compound, symmetry, functional, result
monoclinic HfZr2SSe3Te2, Cm, rev-vdW-DF2, cell volume 476.0 Å³; number of atoms in the cell 18
spinel CdCr2Se4, Fd-3m, DFT (PBE), cell volume 1280 Å³; number of atoms in the cell 56; volume per atom 22.86 Å³
BaTiO3, C2/m, r2SCAN meta-GGA, cell volume 328.9 Å³; number of atoms in the cell 20
RaMgCl4, I41/a, r²SCAN+rVV10, cell volume 713.3 Å³; number of atoms in the cell 24
tetragonal BaPd2GeAs, I4/mmm, PET-OMAD-S (machine-learned potential), cell volume (20 atoms) 407.5 Å³; volume per atom 20.37 Å³
Y4BiS3, I4/mmm, r2SCAN meta-GGA, cell volume 383.4 Å³; number of atoms in the cell 16; volume per atom 23.97 Å³
orthorhombic LaV2CoIr, Cmcm, r2SCAN meta-GGA, cell volume 352.4 Å³; number of atoms in the cell 20
triclinic In2SnS5, P1, DFT (PBEsol), cell volume 230.9 Å³; number of atoms in the cell 8
rhombohedral Ti2Si3C5, R3m, PET-OMat-S (machine-learned potential), cell volume (hexagonal axes) 347.6 Å³; number of formula units Z 3; volume per atom 11.59 Å³
orthorhombic Al4CO4, Cmc21, HSE06 hybrid DFT, cell volume 445.9 Å³; number of atoms in the cell 36
monoclinic AuIrO4, P21/c, r²SCAN+rVV10, cell volume 130.6 Å³; number of atoms in the cell 12
orthorhombic Au3Cu, Pmm2, DFT (PBEsol), cell volume (4 atoms) 63.29 Å³; volume per atom 15.82 Å³
monoclinic Ge5As4, C2/m, r2SCAN meta-GGA, cell volume 946.4 Å³; number of formula units Z 4
L12 YAl3, Pm-3m, DFT (PBEsol), cell volume 75.25 Å³; number of atoms in the cell 4
orthorhombic NaBaP3O9, P212121, optB86b-vdW, cell volume (Z = 4) 781.2 Å³; volume per atom 13.95 Å³
orthorhombic Hf3Rh4Si4, Immm, r2SCAN meta-GGA, cell volume (22 atoms) 337.5 Å³